Computed values

Calculations on LaRh<sub>2</sub>As<sub>2</sub> (space group P4/nmm, tetragonal) with GGA-PBE yield a volume of the unit cell (Z = 2) of 188.6 Å³.

Calculations on Ge5C3 (space group Cm) with PET-MAD-S 1.6 (machine-learned potential) yield a volume of the unit cell (16 atoms) of 231.9 Å³ and a volume per atom of 14.50 Å³.

Calculations on fcc Ni with GGA-PBEsol yield a conventional cell volume (4 atoms) of 41.51 Å³.

With r2SCAN+rVV10, we obtain for CsGdMgSe3 (space group Cmcm) a unit cell volume of 753.6 Å³ and a number of formula units Z of 4.